Computed values

With HSE06, we obtain for monoclinic K3SbCl7 [Cm, monoclinic] a calculated direct band gap of 0.97 eV.